Simulation summary

formula  symmetry  functional  result
Zn<sub>2</sub>Pd<sub>3</sub>Zr  P4/mmm  DFT (r2SCAN)  convex hull distance ΔE<sub>hull</sub> 58 meV/atom; energy of cohesion 4.10 eV/atom; total density of states (TDOS) at E<sub>F</sub> 0.38 per eV per atom; Sommerfeld parameter γ from the bare DOS at E<sub>F</sub> 5.40 mJ/(mol K²); density ρ 9.78 g/cc
Ti2CrB2  P4/mbm  DFT (r2SCAN)  convex hull distance ΔE<sub>hull</sub> 42 meV/atom; energy of cohesion 5.72 eV/atom; total density of states (TDOS) at E<sub>F</sub> 0.41 per eV per atom; Sommerfeld parameter γ from the bare DOS at E<sub>F</sub> 4.85 mJ/(mol K²); density ρ 5.23 g/cc
VAgOF<sub>4</sub>  P2<sub>1</sub>/c  DFT (r2SCAN)  Cv (T = 50 K) 43.4 J/(mol K); Cv (T = 100 K) 79.8 J/(mol K); Cv (T = 200 K) 121.1 J/(mol K); Cv (T = 298 K) 141.4 J/(mol K); Cv (T = 600 K) 163.8 J/(mol K); Cv (T = 1000 K) 170.1 J/(mol K)
Y2IrAl8  P4/mmm  DFT (r2SCAN)  convex hull distance ΔE<sub>hull</sub> 25 meV/atom; energy of cohesion 4.61 eV/atom; total density of states (TDOS) at E<sub>F</sub> 0.26 per eV per atom; Sommerfeld parameter γ from the bare DOS at E<sub>F</sub> 6.8 mJ/(mol K²); density ρ 4.79 g/cc; formation energy per atom including spin-orbit coupling -0.599 eV/atom